Computed values

Rb3CoRh2S6 [C2/m] was studied in r²SCAN, where its n(S 3p) per atom summed over filled states equals 4.7 and its occupied S 3p band center relative to the valence band maximum equals -3.12 eV. Pd5Pt4In4 [I4/m] was studied in r²SCAN, where its n(Pd 4d) per atom summed over filled states equals 9.4, its Pd 4d-band center vs. E_F (occupied states) equals -2.88 eV, its n(Pt 5d) per atom summed over filled states equals 9.1, its Pt 5d-band center vs. E_F (occupied states) equals -3.10 eV, its n(In 5s) per atom summed over filled states equals 1.1 and its In 5s-band center vs. E_F (occupied states) equals -6.64 eV. ordered RbYTe1.5Se0.5 [P3m1] was studied in r²SCAN+rVV10, where its n(Rb 4p) per atom summed over filled states equals 6.0, its occupied Rb 4p band center relative to the valence band maximum equals -11.32 eV, its n(Y 4d) per atom summed over filled states equals 1.8, its n(Te 5s) per atom summed over filled states equals 1.7, its occupied Te 5s band center relative to the valence band maximum equals -10.11 eV and its n(Te 5p) per atom summed over filled states equals 4.8. Ba2InSn3 [Cm] was studied in r²SCAN, where its n(Ba 5p) per atom summed over filled states equals 6.0, its Ba 5p-band center vs. E_F (occupied states) equals -13.99 eV, its n(In 5s) per atom summed over filled states equals 1.3, its In 5s-band center vs. E_F (occupied states) equals -5.46 eV, its n(In 5p) per atom summed over filled states equals 2.4 and its In 5p-band center vs. E_F (occupied states) equals -2.30 eV. BaMg6Si2 [P4/mmm] was studied in r²SCAN, where its n(Ba 5p) per atom summed over filled states equals 6.0, its Ba 5p-band center vs. E_F (occupied states) equals -13.64 eV, its n(Si 3p) per atom summed over filled states equals 4.0 and its Si 3p-band center vs. E_F (occupied states) equals -2.41 eV. Within r²SCAN, Zr2TiV [Fm-3m] is found to have a n(Zr 4d) per atom summed over filled states of 3.2, a Zr 4d-band center vs. E_F (occupied states) of -1.38 eV, a n(Ti 3d) per atom summed over filled states of 2.9, a Ti 3d-band center vs. E_F (occupied states) of -0.96 eV, a n(V 3d) per atom summed over filled states of 3.8 and a V 3d-band center vs. E_F (occupied states) of -1.33 eV. Tl3MnPa2S6 [C2/m] was studied in r²SCAN+rVV10, where its n(Tl 6s) per atom summed over filled states equals 1.8, its occupied Tl 6s band center relative to the valence band maximum equals -5.84 eV, its n(Tl 6p) per atom summed over filled states equals 1.0, its n(Mn 3d) per atom summed over filled states equals 5.3, its occupied Mn 3d band center relative to the valence band maximum equals -3.98 eV and its n(Pa 6d) per atom summed over filled states equals 2.5. Na2Zn2(C2O4)3·2H2O [P2_1/c] was studied in r²SCAN+rVV10, where its n(Zn 3d) per atom summed over filled states equals 10, its occupied Zn 3d band center relative to the valence band maximum equals -3.90 eV, its n(H 1s) per atom summed over filled states equals 0.4, its occupied H 1s band center relative to the valence band maximum equals -7.49 eV, its n(C 2p) per atom summed over filled states equals 1.9 and its occupied C 2p band center relative to the valence band maximum equals -6.47 eV. Within r²SCAN+rVV10, NaCa2BiCl8 [P2/m] is found to have a n(Bi 6s) per atom summed over filled states of 2.0, an occupied Bi 6s band center relative to the valence band maximum of -8.77 eV, a n(Bi 6p) per atom summed over filled states of 1.8, a n(Cl 3p) per atom summed over filled states of 5.7 and an occupied Cl 3p band center relative to the valence band maximum of -1.45 eV. Within r²SCAN, Sc5Si4 [Pnma] is found to have a n(Sc 3d) per atom summed over filled states of 1.9, a Sc 3d-band center vs. E_F (occupied states) of -1.87 eV, a n(Si 3p) per atom summed over filled states of 3.3 and a Si 3p-band center vs. E_F (occupied states) of -2.75 eV. Hf2V2Ru [I4/mmm] was studied in r²SCAN, where its n(Hf 5d) per atom summed over filled states equals 3.0, its Hf 5d-band center vs. E_F (occupied states) equals -2.31 eV, its n(V 3d) per atom summed over filled states equals 3.9, its V 3d-band center vs. E_F (occupied states) equals -1.57 eV, its n(Ru 4d) per atom summed over filled states equals 7.4 and its Ru 4d-band center vs. E_F (occupied states) equals -2.71 eV. Y4Ni2AlGe4 [C2/m] was studied in r²SCAN, where its n(Y 4d) per atom summed over filled states equals 2.2, its Y 4d-band center vs. E_F (occupied states) equals -2.47 eV, its n(Ni 3d) per atom summed over filled states equals 8.9, its Ni 3d-band center vs. E_F (occupied states) equals -1.90 eV, its n(Al 3p) per atom summed over filled states equals 2.1 and its Al 3p-band center vs. E_F (occupied states) equals -2.84 eV. Within r²SCAN, FeSbS [Pbca] is found to have a n(Fe 3d) per atom summed over filled states of 7.0, an occupied Fe 3d band center relative to the valence band maximum of -1.51 eV, a n(Sb 5s) per atom summed over filled states of 1.7, an occupied Sb 5s band center relative to the valence band maximum of -9.15 eV, a n(Sb 5p) per atom summed over filled states of 3.1 and an occupied Sb 5p band center relative to the valence band maximum of -3.41 eV. Within r²SCAN, Mg2NbCo5B2 [P4/mbm] is found to have a n(Nb 4d) per atom summed over filled states of 4.4, a Nb 4d-band center vs. E_F (occupied states) of -3.03 eV, a n(Co 3d) per atom summed over filled states of 8.0, a Co 3d-band center vs. E_F (occupied states) of -2.00 eV, a n(B 2p) per atom summed over filled states of 2.8 and a B 2p-band center vs. E_F (occupied states) of -4.28 eV. Hf2Ni9Ge [P4/mmm] was studied in r²SCAN, where its n(Hf 5d) per atom summed over filled states equals 3.3, its Hf 5d-band center vs. E_F (occupied states) equals -3.42 eV, its n(Ni 3d) per atom summed over filled states equals 8.9, its Ni 3d-band center vs. E_F (occupied states) equals -2.17 eV, its n(Ge 4s) per atom summed over filled states equals 1.5 and its Ge 4s-band center vs. E_F (occupied states) equals -10.01 eV. Within r²SCAN, ScIr4Ge2 [P42/mnm] is found to have a n(Ge 4p) per atom summed over filled states of 2.9 and a Ge 4p-band center vs. E_F (occupied states) of -4.90 eV. Within r²SCAN+rVV10, C10H13Br2N [Fdd2] is found to have a n(Br 4p) per atom summed over filled states of 5.1 and an occupied Br 4p band center relative to the valence band maximum of -2.84 eV. ThAu2Hg [Fm-3m] was studied in r²SCAN, where its n(Th 6d) per atom summed over filled states equals 3.2, its Th 6d-band center vs. E_F (occupied states) equals -2.97 eV, its n(Th 5f) per atom summed over filled states equals 0.6, its Th 5f-band center vs. E_F (occupied states) equals -2.50 eV, its n(Au 5d) per atom summed over filled states equals 9.5 and its Au 5d-band center vs. E_F (occupied states) equals -4.85 eV. Within r²SCAN, K3Y2ScO6 [C2/m] is found to have a n(K 3p) per atom summed over filled states of 6.0, an occupied K 3p band center relative to the valence band maximum of -12.24 eV, a n(Y 4d) per atom summed over filled states of 1.2, an occupied Y 4d band center relative to the valence band maximum of -1.69 eV, a n(Sc 3d) per atom summed over filled states of 1.2 and an occupied Sc 3d band center relative to the valence band maximum of -1.59 eV. K2BaHgAs2 [Pmc2_1] was studied in r²SCAN+rVV10, where its n(K 3p) per atom summed over filled states equals 6.0, its K 3p-band center vs. E_F (occupied states) equals -15.11 eV, its n(Ba 5p) per atom summed over filled states equals 6.0, its Ba 5p-band center vs. E_F (occupied states) equals -13.29 eV, its n(Hg 5d) per atom summed over filled states equals 9.9 and its Hg 5d-band center vs. E_F (occupied states) equals -7.27 eV. V4W [R-3m] was studied in r²SCAN, where its n(V 3d) per atom summed over filled states equals 4.0, its V 3d-band center vs. E_F (occupied states) equals -1.45 eV, its n(W 5d) per atom summed over filled states equals 5.2 and its W 5d-band center vs. E_F (occupied states) equals -2.17 eV. Sr6Au3N [P21/c] was studied in r²SCAN, where its n(Au 5d) per atom summed over filled states equals 9.9, its Au 5d-band center vs. E_F (occupied states) equals -4.60 eV, its n(N 2p) per atom summed over filled states equals 4.9 and its N 2p-band center vs. E_F (occupied states) equals -2.00 eV. Within r²SCAN, Ti3RhZn2 [P4mm] is found to have a n(Ti 3d) per atom summed over filled states of 3.0, a Ti 3d-band center vs. E_F (occupied states) of -1.61 eV, a n(Rh 4d) per atom summed over filled states of 8.5, a Rh 4d-band center vs. E_F (occupied states) of -3.10 eV, a n(Zn 3d) per atom summed over filled states of 9.9 and a Zn 3d-band center vs. E_F (occupied states) of -7.37 eV. TlCuPuSe3 [Cmcm] was studied in r²SCAN+rVV10, where its n(Tl 6s) per atom summed over filled states equals 1.9, its occupied Tl 6s band center relative to the valence band maximum equals -4.46 eV, its n(Tl 6p) per atom summed over filled states equals 0.9, its n(Cu 3d) per atom summed over filled states equals 9.7, its occupied Cu 3d band center relative to the valence band maximum equals -2.12 eV and its n(Pu 6d) per atom summed over filled states equals 2.5.